First-principles data

1. Hf$_{4}$FeN$_{2}$ (hafnium iron nitride) in Cmcm, anion: N: r2SCAN meta-GGA reaction energy for hydrolysis to NH$_{3}$ -2.74 eV per H₂O